Simulation summary

DFT (r2SCAN) gives a neutral vacant oxygen site in NaSbO2 (sodium antimonite) (space group C2/c, monoclinic) (32-atom simulation cell) a mean outward relaxation of the nearest neighbours around the defect of -0.059 Å and a displacement d_max of the most displaced host atom of 0.300 Å.